formula  symmetry  functional  result
BaPdPt2O6  Cmmm  GAM  cell volume V 273.4 Å³; number of formula units Z 2
AlIr$_{3}$LuCa  P$\bar{6}$m2, #187  r²SCAN  unit cell volume (12 atoms) 208.8 Å³
Sn$_{4}$Cu$_{2}$Ni  C2/m, #12  r2SCAN+rVV10  volume of the conventional unit cell 261.3 Å³; number of atoms in the cell 14; volume per atom 18.66 Å³
CO2  C2/c  PET-OMat-S (machine-learned potential)  cell volume 192.3 Å³; number of atoms in the cell 24
Al$_{2}$Cu$_{2}$SeS$_{3}$  C2, #5  r²SCAN  unit cell volume 305.9 Å³; number of formula units Z 2
AlIn$_{2}$F$_{6}$  C2/m, #12  PBEsol  volume of the conventional unit cell (Z = 2) 251.1 Å³
CaYB2O6  R-3  PBEsol  unit cell volume (hexagonal axes) 365.0 Å³; number of atoms in the cell 30
GdFe$_{3}$B$_{4}$O$_{12}$  R32, #155  rVV10  volume of the conventional unit cell (hexagonal axes, 60 atoms) 620.4 Å³